Calculations on tetragonal CaRhN (P4/mmm, tetragonal) with r2SCAN (remark: metallic, and in good metals electrons carry most of the heat) yield a K/μ of 2.11, a longitudinal sound velocity v_L of 5.85 km s⁻¹, a transverse elastic wave velocity v_t of 3.15 km s⁻¹, a mean acoustic wave velocity of 3.52 km s⁻¹, a characteristic Debye temperature Θ of 415 K and a theoretical minimum κ_L of 1.1 W/m·K.

With r²SCAN+rVV10, we obtain for tetragonal CsRbIn2Br8 (I-4, tetragonal) a formation energy from the elements of -1.36 eV per atom.

With r2SCAN, we obtain for imiterite Ag2HgS2 an electric field gradient (EFG) V_zz at silver nuclei of 13.4 ×10²¹ V/m², an asymmetry parameter η of the Ag EFG tensor of 0.87, an electric field gradient (EFG) V_zz at sulfur nuclei of 9.30 ×10²¹ V/m², an asymmetry parameter η of the S EFG tensor of 0.27, a magnitude of the S quadrupole coupling constant of 15.6 MHz and a frequency of the uppermost S NQR line of 7.90 MHz.

Calculations on monoclinic Mg2HgTe3 (Cc, monoclinic) with a model fitted to full electron-phonon transport (PBEsol, on bands fitted to HSE06's, with spin-orbit coupling) yield a peak directionally averaged thermoelectric power factor for electrons, predicted by a model fit to full matrix elements of 5.5 μW/(cm K²).

With HISS, we obtain for the (11-20) facet of rhombohedral SrAu3 (R-3m, rhombohedral) (11.7 Å thick film) an E_vac − E_F of 3.98 eV.

With r2SCAN, we obtain for tetragonal CaRh2Al2 (P4/mbm, tetragonal) a Rh 4d PDOS per atom integrated over occupied states of 8.6, a Rh 4d-band center vs. E_F (occupied states) of -2.76 eV, an Al 3p PDOS per atom integrated over occupied states of 2.3 and an Al 3p-band center vs. E_F (occupied states) of -3.51 eV.

With r2SCAN, we obtain for BaAuIn2Sn (I4mm) a lightness (L*) of 81, a CIELAB a* of 4, a CIELAB yellow-blue coordinate b* of -2 and a CIELAB chroma C* of 4.

Experimentally, HfO2 (phase not stated) has a refractive index of 1.95 (infrared) and an electronic permittivity of 4 (refractive index squared). Calculations on ferroelectric orthorhombic HfO2 with r²SCAN shifted to the HSE06 gap yield a refractive index in the long-wavelength limit of 2.09, an ε_∞ of 4.37, a n at 589 nm of 2.12, a birefringence in the long-wavelength limit of 0.049, a Δn at 589 nm of 0.052 and an Abbe number of 50.

With r²SCAN + SOC, we obtain for monoclinic La2ONCl (C2/m, monoclinic) a r2SCAN-calculated gap including spin-orbit effects of 2.59 eV.

Calculations on rhombohedral CuFeO2(01-12) covered by orthorhombic Ba3P4(110) with r²SCAN+rVV10 with HSE06 band edges yield an E_v(Ba3P4) - E_v(CuFeO2) of 0.72 eV and an E_c(Ba3P4) - E_c(CuFeO2) of 0.07 eV.

Calculations on SrAl2Cl8 (P2/c) with r²SCAN+rVV10 yield a b-axis hole mass m_h,b of 2.0 mₑ, a hole effective mass along [100] of 7.7 mₑ and a hole effective mass m_h* normal to the (001) plane of 15 mₑ.

With LDA, we obtain for monoclinic Sc6AlGaSi4 (C2/m, monoclinic) ((001) biaxial strain, ε = -1.6%) a D(E) averaged from about 0.4 eV below to about 0.4 eV above E_F of 0.564 states/eV per atom.